Simulation summary

compound, space group, method, result, experiment
MgSO4·H2O, "C2/c, no. 15", r²SCAN+rVV10, mass density 2.64 g/cc; E_hull (compound itself excluded from the hull) -26 meV/atom; cohesive energy Ec 4.49 eV atom⁻¹, density = 2.57 g/cm³
Ba1 K1 Sb1, "P63/mmc, no. 194", r²SCAN+rVV10, mass density 4.32 g/cc; cohesive energy Ec 3.01 eV atom⁻¹, -
RbNaCoO3, P21/m, r²SCAN+U, mass density 3.62 g/cc, -
Ca1 H4 Zn1, "Cmcm, no. 63", r2SCAN, mass density 2.50 g/cc; E_hull (compound itself excluded from the hull) 15 meV/atom; cohesive energy Ec 2.50 eV atom⁻¹, -
K1 Nb3 O12 Th2, "C2/c, no. 15", r2SCAN, mass density 6.47 g/cc; E_hull (compound itself excluded from the hull) 16 meV/atom; cohesive energy Ec 6.96 eV atom⁻¹, -
La2PtN2, I4/mmm, r2SCAN, mass density 9.31 g/cc; E_hull (compound itself excluded from the hull) -142 meV/atom; cohesive energy Ec 6.06 eV atom⁻¹; density of states at the Fermi level 0.03 per eV per atom, -
pyrophanite (manganese titanate), "R-3, no. 148", r²SCAN+U, mass density 4.59 g/cc, density = 4.55 g/cm³
Ca1 Te3 Y2, "P63/mmc, no. 194", r²SCAN+rVV10, mass density 5.56 g/cc; E_hull (compound itself excluded from the hull) 25 meV/atom; cohesive energy Ec 4.74 eV atom⁻¹; density of states at the Fermi level 0.31 per eV per atom, -